DFT results

* WC-type NbN (P-6m2): GGA-PBE volume of the conventional unit cell (Z = 1) 21.85 Å³
* Sr2CaNi3Si6 (C2/m): LDA unit cell volume 420.2 Å³, number of formula units Z 2
* KGe2N3 (Cmc21, No. 36): r²SCAN cell volume V (24 atoms) 313.2 Å³
* Ta3Ge5Si (C2): GGA-PBEsol volume of the unit cell (18 atoms) 280.8 Å³
* MnCo7 (Fm-3m, No. 225): SevenNet-l3i5 (machine-learned potential) cell volume V 332.2 Å³, number of formula units Z 4
* Mg4Zr4Pd3Pt5 (Cm, No. 8): SevenNet-l3i5 (machine-learned potential) unit-cell volume 587.6 Å³, number of atoms in the cell 32
* GeSiTe3 (P-31m, No. 162): rev-vdW-DF2 volume of the conventional unit cell (10 atoms) 288.6 Å³
* tetragonal PdS: r2SCAN+rVV10 unit cell volume (Z = 8) 274.9 Å³, volume per atom 17.18 Å³